DFT results

titanium aluminum carbide 312 (0001)/aluminum antimonide (100) junction; r2SCAN+rVV10 (remark: this method failed a lab check: work of separation); work per unit area to separate the interface into two free surfaces: 2.90 J/m²
cadmium(0001) on an Al-terminated Nb$_{2}$AlC(0001) substrate; r2SCAN+rVV10; reversible work per unit area to separate the interface into two free surfaces: 1.82 J/m²; contact angle θ: 0 °; equilibrium interface separation d$_{eq}$: 2.47 Å
F-43m InAs(110) on I4/mmm Bi2O2Se(103); r2SCAN+rVV10; work per unit area to separate the interface into two free surfaces: 0.732 J/m²; minimum interfacial distance: 2.17 Å; interface dipole: 0.292 eV
F-43m AlSb(110) on Pm-3m LaAlO3(110); r2SCAN+rVV10; work per unit area to separate the interface into two free surfaces: 0.83 J/m²; minimum interfacial distance: 1.75 Å; interface dipole: 0.88 eV
Pnnm CaCl2(100) on P63/mmc WS2(0001); r2SCAN+rVV10; work per unit area to separate the interface into two free surfaces: 0.14 J/m²; minimum interfacial distance: 3.32 Å; interface dipole: 0.58 eV
Cu3Au(111) on LaInO3(100) (orthorhombic perovskite structure); r2SCAN+rVV10 (remark: this method failed a lab check: a work of adhesion's change between two substrates); reversible work per unit area to separate the interface into two free surfaces: 1.30 J/m²; work of adhesion (limited to the metal's work of cohesion): 1.30 J/m²; contact angle θ: 102 °
ruthenium dioxide (110)/ThGe(100) junction; r2SCAN+rVV10; work per unit area to separate the interface into two free surfaces: 4.39 J/m²; minimum interfacial distance: 2.22 Å; contact potential V$_{c}$: 1.67 eV
gold(111)/rubidium iodate (11$\bar{2}$0) junction; r2SCAN+rVV10 (remark: this method failed a lab check: work of separation); work per unit area to separate the interface into two free surfaces: 0.48 J/m²
I4/mmm TaNi2(001) on P4/mmm BaNb7O9(001); r2SCAN+rVV10; work per unit area to separate the interface into two free surfaces: 1.63 J/m²; minimum interfacial distance: 1.98 Å; contact potential V$_{c}$: 2.18 eV
P-6m2 WC(10-11) on P63/mmc PtSn(10-10); r2SCAN+rVV10; work per unit area to separate the interface into two free surfaces: 2.33 J/m²; minimum interfacial distance: 2.25 Å; contact potential V$_{c}$: -0.289 eV
zirconium(10$\bar{1}$1)/strontium disulfide (001) junction, coincidence cell 3; r2SCAN+rVV10 (remark: this method failed a lab check: work of separation); work per unit area to separate the interface into two free surfaces: 3.49 J/m²
P-4m2 Si3Ge(112) [diamond structure (110)] on R3m MoS2(0001); r2SCAN+rVV10; work per unit area to separate the interface into two free surfaces: 0.27 J/m²; minimum interfacial distance: 2.49 Å; interface dipole: -0.23 eV
orthorhombic bismuth vanadate (010)/silicon(110) junction; r2SCAN+rVV10; work per unit area to separate the interface into two free surfaces: 1.71 J/m²; minimum interfacial distance: 1.68 Å; interface dipole: 0.00877 eV
PtTe(0001)/iron diselenide (010) junction; r2SCAN+rVV10 (remark: this method failed a lab check: work of separation); work per unit area to separate the interface into two free surfaces: 0.56 J/m²
I-42d ZnSnP2(110) on F-43m CuBr(110); r2SCAN+rVV10; reversible work per unit area to separate the interface into two free surfaces: 1.09 J/m²; minimum distance across the interface: 2.17 Å; interface dipole: -0.06 eV
tantalum diarsenide (10$\bar{1}$)/CoPt(101) junction; r2SCAN+rVV10; work per unit area to separate the interface into two free surfaces: 2.34 J/m²; minimum interfacial distance: 2.36 Å; contact potential V$_{c}$: 0.22 eV
lanthanum yttrium oxide (100)/TiPtGe(110) junction; r2SCAN+rVV10; work per unit area to separate the interface into two free surfaces: 2.49 J/m²; minimum interfacial distance: 1.84 Å; interface dipole: -1.37 eV
InGaSb$_{2}$(100) [zincblende (110)]/barium orthoplumbate (001) junction; r2SCAN+rVV10; work per unit area to separate the interface into two free surfaces: 0.599 J/m²; minimum interfacial distance: 1.79 Å; interface dipole: 1.95 eV
ScAlN$_{2}$(100) [wurtzite (11-20)]/molybdenum diselenide (0001) junction; r2SCAN+rVV10; work per unit area to separate the interface into two free surfaces: 0.55 J/m²; minimum interfacial distance: 3.02 Å; interface dipole: -0.83 eV
lanthanum bismuthide (100)/GeAsSe(001) junction; r2SCAN+rVV10 (remark: this method failed a lab check: work of separation); work per unit area to separate the interface into two free surfaces: 0.421 J/m²
barium fluoride (111)/arsenic trisulfide (010) junction; r2SCAN+rVV10; work per unit area to separate the interface into two free surfaces: 0.265 J/m²; minimum interfacial distance: 2.79 Å; interface dipole: -0.108 eV
nickel monoaluminide (110)/Si$_{3}$Ge(112) [diamond structure (110)] junction; r2SCAN+rVV10 (remark: this method failed a lab check: work of separation); work per unit area to separate the interface into two free surfaces: 2.53 J/m²
zinc monoantimonide (100)/bismuth oxide (10$\bar{1}$) junction; r2SCAN+rVV10; work per unit area to separate the interface into two free surfaces: 0.44 J/m²; minimum interfacial distance: 1.95 Å; interface dipole: 1.08 eV
P42/nmc Nb4O5(100) on P3121 GaPO4(10-12); r2SCAN+rVV10 (remark: this method failed a lab check: work of separation); work per unit area to separate the interface into two free surfaces: 2.64 J/m²
Pnma BeAl2O4(100) on Pmc21 AlInN2(110) [wurtzite (10-10)]; r2SCAN+rVV10; work per unit area to separate the interface into two free surfaces: 2.84 J/m²; minimum interfacial distance: 1.85 Å; interface dipole: -0.30 eV
chrome carbide (001)/Hf$_{5}$Ge$_{3}$(10$\bar{1}$0) junction; r2SCAN+rVV10; work per unit area to separate the interface into two free surfaces: 4.36 J/m²; minimum interfacial distance: 2.34 Å; contact potential V$_{c}$: 1.07 eV
titanium ditelluride (0001)/magnesium germanide (111) junction; r2SCAN+rVV10 (remark: this method failed a lab check: work of separation); work per unit area to separate the interface into two free surfaces: 0.661 J/m²
copper(111)/gallium selenide (0001) (P6$_{3}$/mmc) junction; r2SCAN+rVV10 (remark: this method failed a lab check: work of separation); work per unit area to separate the interface into two free surfaces: 0.643 J/m²
bismuth(0001)/Cu$_{3}$Au(111) junction; r2SCAN+rVV10; work per unit area to separate the interface into two free surfaces: 1.16 J/m²; minimum interfacial distance: 2.84 Å; contact potential V$_{c}$: -0.805 eV
P42/mnm TaO2(100) on P63/m Si3N4(10-10); r2SCAN+rVV10 (remark: this method failed a lab check: work of separation); work per unit area to separate the interface into two free surfaces: 2.47 J/m²
tungsten diphosphide (111)/SrMg$_{2}$As$_{2}$(0001) junction; r2SCAN+rVV10 (remark: this method failed a lab check: work of separation); work per unit area to separate the interface into two free surfaces: 1.18 J/m²
tribarium silicate (112)/magnesium scandium sulfide (110) junction; r2SCAN+rVV10; work per unit area to separate the interface into two free surfaces: 1.30 J/m²; minimum interfacial distance: 1.91 Å; interface dipole: -2.95 eV